Crystal & Space group & Case & measured & Method & Remark & Result \\
\hline
LaRhPd$_{2}$Ga$_{4}$ & R$\bar{3}$m & - & - & DFT-r2SCAN & - & nearest neighbours (Pd–Ga) 2.60 Å; nearest neighbours (Rh–Ga) 2.61 Å; nearest neighbours (La–Ga) 3.13 Å \\
rhombohedral SnTe & - & - & SnTe (cubic, Fm-3m): bulk modulus 43.5 GPa (300 K) & DFT-r2SCAN & - & bulk modulus 31 GPa \\
Fe$_{2}$CoIr$_{3}$ & Cmmm & - & - & DFT-r2SCAN & - & states at the Fermi level 0.40 per eV per atom \\
Si2CN4 & Aea2 & -1.2% uniaxial strain along [100] & - & DFT-HSE06 & - & lowest optical phonon at the zone centre (negative if imaginary) 102.5 cm⁻¹ \\
cubic ZnS(100) on orthorhombic BaTiO$_{3}$(010) & - & - & - & r²SCAN+rVV10 & - & work of separation 1.42 J/m²; shortest distance across 1.96 Å; interface dipole 2.69 eV \\
MoCrNiRu & Pmmm & - & - & DFT-r2SCAN & - & absorption of a small sphere in water (400 to 700 nm) 7.5 μm²/μm³; absorption of a small sphere in water (700 to 1350 nm) 2.5 μm²/μm³ \\
BaSrMgGa & F$\bar{4}$3m & - & - & DFT-r2SCAN & - & interband ε2 (0.5 eV) 22; interband ε2 (0.75 eV) 42; interband ε2 (1 eV) 24; interband ε2 (1.25 eV) 20; interband ε2 (1.5 eV) 21; interband ε2 (2 eV) 19 \\
YAsO$_{3}$ & R3m & - & - & DFT-r2SCAN & - & volume 17.4 Å³/atom \\
ZrPd$_{2}$Cu & Pmmn & - & - & DFT-r2SCAN & - & nearest neighbours (Pd–Cu) 2.73 Å; nearest neighbours (Zr–Pd) 2.73 Å \\
SrSbF$_{5}$ & Pbcm & temperature: 300 K & - & DFT-r2SCAN & - & median free path (heat carriers) 3.7 nm; median speed (heat carriers) 1.7 km/s; median lifetime (heat carriers) 2.2 ps \\
Bi6NpO12 & R-3 & - & - & DFT-r2SCAN & - & net magnetic moment 0.05 μB/atom \\
AgZnPO$_{4}$ & P2$_{1}$ & Zn-on-Ag antisite, on the 2a site, fractional coordinates 0.04, 0, -0.0 & - & r²SCAN with HSE06 band edges & further charges may be stable & transition level above valence band (+1/-1) 3.68 eV \\
YZr$_{2}$N$_{3}$ & I4/mmm & - & - & DFT-r2SCAN & - & colour CIELAB (L*) 88; colour CIELAB (a*) -7; colour CIELAB (b*) 79; colour CIELAB (C*) 79 \\
SrAl$_{2}$Se$_{4}$ & Cccm & - & - & DFT-HSE06 & - & computed least direct gap 4.15 eV; computed band gap with spin-orbit coupling 4.06 eV \\
Ir(111) on MgTa$_{2}$O$_{6}$(101) & - & - & - & r²SCAN+rVV10 & this method failed a lab check: work of separation & work of separation 0.93 J/m² \\
VOF & P21/c & - & - & DFT-HSE06 & - & computed least direct gap 2.51 eV \\
C17H15BrN2O3 & P-1 & - & - & r²SCAN+rVV10 & - & nearest neighbours (H–N) 1.03 Å; nearest neighbours (C–H) 1.08 Å; nearest neighbours (C–O) 1.22 Å; nearest neighbours (C–N) 1.35 Å; nearest neighbours (C–C) 1.38 Å; nearest neighbours (O–N) 1.39 Å \\
Ag(001) deposited on W$_{2}$C(101) & - & - & - & r²SCAN+rVV10 & - & work of separation 2.67 J/m²; work of adhesion (at most twice the metal's surface energy) 2.59 J/m²; contact angle 0 degrees; spacing 1.93 Å \\
interface between ReSi and Al$_{2}$O$_{3}$ & - & - & - & r²SCAN with HSE06 band edges & a learned potential made the glass; doubtful & hole barrier 4.299 eV \\
ScZrIr & Pnma & - & - & DFT-r2SCAN & - & interband ε2 (3 eV) 14; interband ε2 (5 eV) 12 \\
SrFeF$_{6}$ & R$\bar{3}$m & - & - & DFT-r2SCAN & - & Curie temperature 180 K; mean field temperature 242 K; Curie Weiss temperature 242 K; magnon bandwidth 63 meV \\
K$_{2}$MoO$_{2}$S$_{2}$ & C2/c & - & - & DFT-HSE06 & without LO-TO splitting & highest zone-center phonon frequency 911 cm-1 \\
Ge$_{11}$RuSi$_{12}$O$_{48}$ & C2 & - & - & DFT-HSE06 & - & computed band gap with spin-orbit coupling 3.02 eV \\
IrGa$_{3}$ & P4$_{2}$/mnm & - & - & r²SCAN + spin-orbit coupling & The undoped crystal's own electrons and holes change the coefficient by 10 μV/K or more up to 10²⁰ per cm³ at 300 K, up to 10²⁰ at 600 K and up to 10²¹ at 900 K, and the second set's often at heavier doping and lower temperature too. Those values, of which some even have their sign reversed, hang on the gap, and on giving electrons and holes the same relaxation time. HSE06 gives these bands no gap & undoped Seebeck coefficient (300 K) 27 μV/K; undoped Seebeck coefficient (600 K) 10 μV/K; undoped Seebeck coefficient (900 K) -38 μV/K \\
Sr2MnGaTe5 & Cmc2_1, No. 36 & - & - & r²SCAN+rVV10 & - & log moment slope with log volume 0.33; hydrostatic bulk modulus 28.2 GPa \\
Ag$_{3}$VSe$_{4}$ & P$\bar{4}$3m & - & - & r²SCAN+rVV10 and r²SCAN & - & elastic constant (C11) 45.0 GPa; elastic constant (C12) 13.7 GPa; elastic constant (C44) 4.4 GPa \\
Na$_{2}$CrH$_{2}$F$_{8}$ & C2/m & - & - & r²SCAN+U & - & highest phonon frequency 3325 cm-1; highest longitudinal phonon frequency at gamma 3320 cm-1; mean phonon frequency 476 cm-1; Debye temperature of the mean phonon frequency 914 K; widest phonon gap 2259 cm-1; zero point energy 88.6 meV/atom \\
NaSr$_{3}$ & Pm$\bar{3}$m & (111) slab & - & DFT-r2SCAN & - & surface energy 0.31 J/m2 \\
Hf7B4C4 & Immm & - & - & DFT-r2SCAN & - & resistivity times mean free path along worst axis 117 ×10⁻¹⁶ Ω m² \\
Ag5Co2F12 & C2/m & - & - & r²SCAN+U & - & elastic constant (C11) 83.9 GPa; elastic constant (C12) 55.3 GPa; elastic constant (C13) 43.2 GPa; elastic constant (C22) 115 GPa; elastic constant (C23) 41.0 GPa; elastic constant (C33) 53.1 GPa \\
sulvanite-type Cu$_{3}$TaTe$_{4}$ & - & H interstitial, growth conditions most conducive to defect formation & - & r²SCAN+rVV10 with HSE06 band edges & - & formation energy with Fermi level in mid gap 1.78 eV \\
C$_{16}$H$_{6}$F$_{10}$N$_{2}$ & P$\bar{1}$ & - & - & r²SCAN+rVV10 & - & formation energy -0.54 eV/atom \\